DFT results

Ir12FeCo2 (I4/m) by DFT (PBEsol) -> volume of the unit cell (Z = 2) 403.0 Å³
Pt2SSe (P-4m2) by hybrid DFT (HSE06) -> unit-cell volume 80.28 Å³, number of formula units Z 1, volume per atom 20.07 Å³
TaPd (P4/nmm) by DFT (r2SCAN) -> conventional cell volume 65.80 Å³, number of atoms in the cell 4, volume per atom 16.45 Å³
Sc2Sn7 (I-4m2) by DFT (r2SCAN) -> unit cell volume 904.7 Å³, number of atoms in the cell 36